Calculations on BaTi2O5 (Pnma) with DFT-r2SCAN yield an average Bader volume of Ba of 23.3 Å³, an average Bader volume of Ti of 7.4 Å³ and an average Bader volume of O of 14.4 Å³. Calculations on the Ca-Y-Au compound CaYAu2 (P4/mmm, No. 123) with DFT-r2SCAN yield an average Bader volume of Ca of 13.3 Å³, an average Bader volume of Y of 15.9 Å³ and an average Bader volume of Au of 31.5 Å³. With DFT-r2SCAN, we obtain for Ti2V4Ga3N3 (titanium vanadium gallium nitride) (C2/c, No. 15) an average Bader volume of Ti of 9.4 Å³, an average Bader volume of V of 9.8 Å³, an average Bader volume of Ga of 18.9 Å³ and an average Bader volume of N of 10.2 Å³. With DFT-r2SCAN, we obtain for CdUO4 (cadmium uranium oxide) (Cmmm, No. 65) an average Bader volume of Cd of 14.2 Å³, an average Bader volume of U of 14.8 Å³ and an average Bader volume of O of 14.1 Å³. Calculations on BiCu6S6 (bismuth copper sulfide) (Cm, No. 8) with DFT-r2SCAN yield an average Bader volume of Bi of 20.6 Å³, an average Bader volume of Cu of 13.3 Å³ and an average Bader volume of S of 23.3 Å³. Calculations on C10H10Cl2CoN2O2 (C2/c, No. 15) with r2SCAN+rVV10 yield an average Bader volume of N of 12.8 Å³, an average Bader volume of H of 5.5 Å³, an average Bader volume of Co of 12.1 Å³, an average Bader volume of C of 9.5 Å³, an average Bader volume of O of 16.1 Å³ and an average Bader volume of Cl of 34.2 Å³. With DFT-r2SCAN, we obtain for the Ba-Rh-Ir compound Ba2RhIr (Amm2, No. 38) an average Bader volume of Ba of 29.7 Å³, an average Bader volume of Rh of 29.9 Å³ and an average Bader volume of Ir of 33.3 Å³. With DFT-r2SCAN, we obtain for RbNi2S3 (R-3m) an average Bader volume of Rb of 27.9 Å³, an average Bader volume of Ni of 11.9 Å³ and an average Bader volume of S of 25.2 Å³. Calculations on InGeO3 (P-31m, No. 162) with DFT-r2SCAN yield an average Bader volume of In of 11.4 Å³, an average Bader volume of Ge of 12.3 Å³ and an average Bader volume of O of 15.9 Å³. With r2SCAN+rVV10, we obtain for C12H16AgBF4N4O2 (P-4, No. 81) an average Bader volume of F of 15.5 Å³. Calculations on cubic double perovskite Sr2ZnWO6 with DFT-r2SCAN yield an average Bader volume of Sr of 16.2 Å³, an average Bader volume of Zn of 8.1 Å³, an average Bader volume of W of 8.3 Å³ and an average Bader volume of O of 12.8 Å³. With r2SCAN+rVV10, we obtain for C12H24CuN10O8 (P-1) an average Bader volume of Cu of 9.5 Å³, an average Bader volume of C of 9.5 Å³, an average Bader volume of O of 18.2 Å³, an average Bader volume of N of 13.5 Å³ and an average Bader volume of H of 3.2 Å³.